DFT results

PET-OMat-S (machine-learned potential) gives ZrCu3S4 (P-43m, No. 215) a K0 of 36 GPa.